Calculated properties

HSE06 with spin-orbit coupling gives Cd3IBr5 [Pmn21] a Rashba parameter at the conduction band minimum (HSE06) of 0.13 eV Å, a uniaxial spin fraction at the CB edge (HSE06) of 73 %, a HSE06 overall share of conduction-band-edge spins along a single axis of 72 %, a valley splitting at the valence band maximum (HSE06) of 0.000 meV and a HSE06+SOC band gap indirectness (E$_{dir}$ − E$_{g}$) of 0.01 eV.
HSE06 with spin-orbit coupling predicts that K$_{2}$Sn$_{2}$BiAs [Pmc2$_{1}$] has a Rashba parameter at the conduction band minimum (HSE06) of 2.36 eV Å, a uniaxial spin fraction at the CB edge (HSE06) of 83 %, a HSE06 overall share of conduction-band-edge spins along a single axis of 81 %, a valley splitting at the valence band maximum (HSE06) of 0.000 meV and a HSE06+SOC band gap indirectness (E$_{dir}$ − E$_{g}$) of 0.02 eV.